DFT results

Q: What does PET-OMat-S+D3(BJ) (machine-learned potential) give for LaAgRb2Cl6 in Fm-3m?
A: The volume of the unit cell (40 atoms) is 1281 Å³ and the volume per atom is 32.03 Å³.

Task: estimate the PBE result for fcc ScH2.
Answer: volume of the unit cell (Z = 4) 108.9 Å³ and volume per atom 9.074 Å³

Task: estimate the LDA result for AlZr4N3 in P63/mmc.
Answer: cell volume V 219.8 Å³ and number of formula units Z 2

Task: estimate the MACE-MPA-0 (machine-learned potential) result for DyBaSrSbO6 in F-43m.
Answer: unit cell volume (Z = 4) 604.4 Å³

Q: What does N12-SX give for VCsOBr4 in C2?
A: The volume of the unit cell is 462.7 Å³ and the number of formula units Z is 2.

Task: estimate the MACE-MPA-0 (machine-learned potential) result for TaAgO3 in Cmcm (remark: doubtful: it relaxed to a cell whose proportions differ from the given one's by over 8%).
Answer: unit cell volume 367.5 Å³ and number of atoms in the cell 20

Q: What does PBE give for CrTi3Zr3N7 in Cm?
A: The unit cell volume is 300.3 Å³ and the number of formula units Z is 2.

Q: What does PBEsol give for orthorhombic NiGe in Pnma?
A: The unit cell volume (Z = 4) is 104.8 Å³.

Task: estimate the HSE06+D3 result for AgYBaTe3 in Cmcm.
Answer: unit cell volume 726.2 Å³, number of formula units Z 4 and volume per atom 30.26 Å³

Task: estimate the PBEsol result for MgPd5Ga2 in Fmmm.
Answer: cell volume (Z = 4) 467.4 Å³

Task: estimate the r2SCAN+rVV10 result for Ho2TeSe2 in Immm.
Answer: unit-cell volume 308.6 Å³ and number of atoms in the cell 10

Q: What does PBE give for LiLaO2 in Pnma?
A: The cell volume is 237.6 Å³, the number of formula units Z is 4 and the volume per atom is 14.85 Å³.

Q: What does r2SCAN+rVV10 give for hexagonal GaYO3 in P63cm?
A: The cell volume V is 366.0 Å³ and the number of formula units Z is 6.

Q: What does r²SCAN give for Zn3Cs2N2S in P-1?
A: The unit cell volume (16 atoms) is 406.1 Å³ and the volume per atom is 25.38 Å³.

Q: What does r²SCAN give for Al9P in P4/mmm?
A: The unit cell volume is 159.1 Å³ and the number of atoms in the cell is 10.

Q: What does PET-OMat-S (machine-learned potential) give for Ir10MoTa in C2/m?
A: The unit cell volume is 355.4 Å³ and the number of formula units Z is 2.

Task: estimate the MACE-MPA-0 (machine-learned potential) result for PtRuMn2Sb2 in Pmn21.
Answer: cell volume V 214.7 Å³, number of atoms in the cell 12 and volume per atom 17.90 Å³

Task: estimate the r²SCAN result for Rh3Ir7 in C2/m.
Answer: conventional cell volume 281.0 Å³, number of formula units Z 2 and volume per atom 14.05 Å³

Q: What does r²SCAN give for Y2Cu2Bi in P4/mbm?
A: The volume of the conventional unit cell (10 atoms) is 219.6 Å³ and the volume per atom is 21.96 Å³.

Task: estimate the r2SCAN+U result for BaCuZnF7 in P21/c.
Answer: volume of the conventional unit cell (40 atoms) 513.6 Å³ and volume per atom 12.84 Å³

Task: estimate the PET-OMat-S (machine-learned potential) result for MnNbSi in P-62m.
Answer: unit cell volume (Z = 3) 126.3 Å³

Q: What does LAK give for La2CH2 in I-4m2?
A: The cell volume V (Z = 2) is 270.0 Å³.

Task: estimate the MACE-MPA-0 (machine-learned potential) result for Nb6C2ON3 in Cm (remark: doubtful: it relaxed to a cell whose proportions differ from the given one's by over 8%).
Answer: unit-cell volume 282.9 Å³, number of atoms in the cell 24 and volume per atom 11.79 Å³

Q: What does r²SCAN give for LiLaAs2 in P4/nmm?
A: The unit cell volume is 176.2 Å³ and the number of atoms in the cell is 8.

Task: estimate the SevenNet-l3i5+D3(BJ) (machine-learned potential) result for Ag3AsSe3 in R3c.
Answer: unit cell volume (hexagonal axes) 919.6 Å³ and number of formula units Z 6

Task: estimate the PBE+D3(BJ) result for ReHfS3Se in P3m1.
Answer: volume of the conventional unit cell (6 atoms) 119.6 Å³

Q: What does AM05 give for Pb4S2SeTe in Cmmm?
A: The volume of the unit cell is 459.7 Å³ and the number of formula units Z is 2.

Q: What does r2SCAN+D3(BJ) give for hexagonal ZnTe in P63mc?
A: The unit cell volume (Z = 2) is 112.2 Å³.

Task: estimate the r²SCAN result for PbSr2 in Fm-3m.
Answer: unit-cell volume 523.6 Å³ and number of atoms in the cell 12

Task: estimate the r²SCAN result for SrPoO3 in Pnma.
Answer: cell volume (Z = 4) 345.4 Å³

Task: estimate the r2SCAN+rVV10 result for PdCd6O8 in Fm-3m.
Answer: conventional cell volume (Z = 4) 798.6 Å³

Task: estimate the PBE result for BaC2 in Pa-3.
Answer: unit cell volume (12 atoms) 281.2 Å³